Calculated properties

V₅Al₂ (C2/m) / DFT-r2SCAN / principal EFG component V_zz at the Al site -1.47 ×10²¹ V/m² / EFG asymmetry parameter η at the Al site 0.62 / Al quadrupolar coupling constant C_Q (absolute value) 5.22 MHz / highest ν_NQR(Al) 1.47 MHz
La₃Zn₃Al₂ (Cmcm) / DFT-r2SCAN / principal EFG component V_zz at the Al site 0.65 ×10²¹ V/m² / EFG asymmetry parameter η at the Al site 0.70 / Al quadrupolar coupling constant C_Q (absolute value) 2.30 MHz / highest ν_NQR(Al) 0.638 MHz
Zr3RhPt2ZnIn2 (Amm2) / DFT-r2SCAN / principal EFG component V_zz at the Rh site 8.43 ×10²¹ V/m² / EFG asymmetry parameter η at the Rh site 0.45 / principal EFG component V_zz at the Zn site -1.56 ×10²¹ V/m² / EFG asymmetry parameter η at the Zn site 0.53 / Zn quadrupolar coupling constant C_Q (absolute value) 4.60 MHz / highest ν_NQR(Zn) 1.31 MHz
AcIrH₄ (C2/c) / DFT-r2SCAN / principal EFG component V_zz at the Ac site 10.5 ×10²¹ V/m²
Ti₃NbGa (P2₁/m) / DFT-r2SCAN / principal EFG component V_zz at the Nb site -4.49 ×10²¹ V/m² / EFG asymmetry parameter η at the Nb site 0.48 / Nb quadrupolar coupling constant C_Q (absolute value) 34.7 MHz / highest ν_NQR(Nb) 5.68 MHz / principal EFG component V_zz at the Ga site -2.18 ×10²¹ V/m² / EFG asymmetry parameter η at the Ga site 0.74
YbSnI4 (P2/m) / r²SCAN+rVV10 / principal EFG component V_zz at the Sn site 1.06 ×10²¹ V/m² / EFG asymmetry parameter η at the Sn site 0.57
dwornikite (NiSO₄·H₂O) / r²SCAN+U / principal EFG component V_zz at the Ni site 1.94 ×10²¹ V/m² / EFG asymmetry parameter η at the Ni site 0.57 / Ni quadrupolar coupling constant C_Q (absolute value) 7.59 MHz / highest ν_NQR(Ni) 4.00 MHz / principal EFG component V_zz at the H site 3.01 ×10²¹ V/m² / EFG asymmetry parameter η at the H site 0.06
NiSeO₄ (C2/c) / r²SCAN+U / principal EFG component V_zz at the Ni site 18.5 ×10²¹ V/m² / EFG asymmetry parameter η at the Ni site 0.06 / Ni quadrupolar coupling constant C_Q (absolute value) 72.6 MHz / highest ν_NQR(Ni) 36.3 MHz / principal EFG component V_zz at the Se site -1.57 ×10²¹ V/m² / EFG asymmetry parameter η at the Se site 0.67
CsKZnI₄ (P2₁/m) / r²SCAN+rVV10 / principal EFG component V_zz at the Cs site 3.08 ×10²¹ V/m² / EFG asymmetry parameter η at the Cs site 0.65 / Cs quadrupolar coupling constant C_Q (absolute value) 0.255 MHz / highest ν_NQR(Cs) 0.052 MHz / principal EFG component V_zz at the K site -0.81 ×10²¹ V/m² / EFG asymmetry parameter η at the K site 0.77
Au₃NbTe₂Se₂ (Cmm2) / r²SCAN+rVV10 / principal EFG component V_zz at the Se site -12.9 ×10²¹ V/m² / EFG asymmetry parameter η at the Se site 0.03
La₂CuSn₃ (Fmmm) / DFT-r2SCAN / principal EFG component V_zz at the Cu site -0.43 ×10²¹ V/m² / EFG asymmetry parameter η at the Cu site 0.05 / Cu quadrupolar coupling constant C_Q (absolute value) 2.31 MHz / highest ν_NQR(Cu) 1.16 MHz
K3Cr(CN)6 (P21/c) / DFT-r2SCAN / principal EFG component V_zz at the Cr site -0.42 ×10²¹ V/m² / EFG asymmetry parameter η at the Cr site 0.40 / Cr quadrupolar coupling constant C_Q (absolute value) 1.53 MHz / highest ν_NQR(Cr) 0.786 MHz
YZrRh (Pnma) / DFT-r2SCAN / principal EFG component V_zz at the Y site -2.87 ×10²¹ V/m² / EFG asymmetry parameter η at the Y site 0.08 / principal EFG component V_zz at the Zr site 4.45 ×10²¹ V/m² / EFG asymmetry parameter η at the Zr site 0.30 / Zr quadrupolar coupling constant C_Q (absolute value) 18.9 MHz / highest ν_NQR(Zr) 5.58 MHz
CsYPuI₆ (P312) / r²SCAN+U / principal EFG component V_zz at the Cs site -2.95 ×10²¹ V/m² / EFG asymmetry parameter η at the Cs site 0.00 / Cs quadrupolar coupling constant C_Q (absolute value) 0.245 MHz / highest ν_NQR(Cs) 0.052 MHz / principal EFG component V_zz at the Y site -1.15 ×10²¹ V/m² / EFG asymmetry parameter η at the Y site 0.00
AuCrSnS₃ (Cmcm) / DFT-r2SCAN / principal EFG component V_zz at the Cr site 4.45 ×10²¹ V/m² / EFG asymmetry parameter η at the Cr site 0.25 / Cr quadrupolar coupling constant C_Q (absolute value) 16.1 MHz / highest ν_NQR(Cr) 8.15 MHz / principal EFG component V_zz at the Sn site -15.0 ×10²¹ V/m² / EFG asymmetry parameter η at the Sn site 0.60
K2ThTe3O12 (Pnma) / DFT-r2SCAN / principal EFG component V_zz at the Th site -16.1 ×10²¹ V/m² / EFG asymmetry parameter η at the Th site 0.62 / Th quadrupolar coupling constant C_Q (absolute value) 1214 MHz / highest ν_NQR(Th) 342 MHz
Sc2ZrRh3Si3 (Amm2) / DFT-r2SCAN / principal EFG component V_zz at the Sc site -0.56 ×10²¹ V/m² / EFG asymmetry parameter η at the Sc site 0.09 / Sc quadrupolar coupling constant C_Q (absolute value) 2.96 MHz / highest ν_NQR(Sc) 0.633 MHz / principal EFG component V_zz at the Zr site 0.95 ×10²¹ V/m² / EFG asymmetry parameter η at the Zr site 0.28
Ti₂PtCu (I4/mmm) / DFT-r2SCAN / principal EFG component V_zz at the Ti site 0.70 ×10²¹ V/m² / EFG asymmetry parameter η at the Ti site 0.00 / Ti quadrupolar coupling constant C_Q (absolute value) 4.21 MHz / highest ν_NQR(Ti) 0.901 MHz / principal EFG component V_zz at the Cu site -1.09 ×10²¹ V/m² / EFG asymmetry parameter η at the Cu site 0.00
Mn2Fe3Ti(PO4)6 (P1) / r²SCAN+U / principal EFG component V_zz at the Ti site 1.95 ×10²¹ V/m² / EFG asymmetry parameter η at the Ti site 0.65 / Ti quadrupolar coupling constant C_Q (absolute value) 11.7 MHz / highest ν_NQR(Ti) 2.39 MHz
Tl₂Ac₂NpS₆ (C2/m) / r²SCAN+rVV10 / principal EFG component V_zz at the Tl site -5.33 ×10²¹ V/m² / EFG asymmetry parameter η at the Tl site 0.08 / principal EFG component V_zz at the Ac site 20.0 ×10²¹ V/m² / EFG asymmetry parameter η at the Ac site 0.16
Ba3CaIr2O9 (P-3m1) / DFT-r2SCAN / principal EFG component V_zz at the Ca site -0.74 ×10²¹ V/m² / EFG asymmetry parameter η at the Ca site 0.00 / Ca quadrupolar coupling constant C_Q (absolute value) 0.732 MHz / highest ν_NQR(Ca) 0.157 MHz
Ti₃SbTe₃ (P6₃/m) / r²SCAN+rVV10 / principal EFG component V_zz at the Ti site -1.57 ×10²¹ V/m² / EFG asymmetry parameter η at the Ti site 0.78 / Ti quadrupolar coupling constant C_Q (absolute value) 9.35 MHz / highest ν_NQR(Ti) 1.87 MHz / principal EFG component V_zz at the Sb site 2.87 ×10²¹ V/m² / EFG asymmetry parameter η at the Sb site 0.27
LaMnFeGe₂ (I4̄m2) / DFT-r2SCAN / principal EFG component V_zz at the La site -1.85 ×10²¹ V/m² / EFG asymmetry parameter η at the La site 0.71 / La quadrupolar coupling constant C_Q (absolute value) 9.21 MHz / highest ν_NQR(La) 1.87 MHz / principal EFG component V_zz at the Mn site 1.09 ×10²¹ V/m² / EFG asymmetry parameter η at the Mn site 0.56
Y₂SnS₄ (Fd3̄m) / r²SCAN+rVV10 / principal EFG component V_zz at the Y site -3.05 ×10²¹ V/m² / EFG asymmetry parameter η at the Y site 0.00 / principal EFG component V_zz at the Sn site 0.00 ×10²¹ V/m² / principal EFG component V_zz at the S site 4.15 ×10²¹ V/m² / EFG asymmetry parameter η at the S site 0.00 / S quadrupolar coupling constant C_Q (absolute value) 6.96 MHz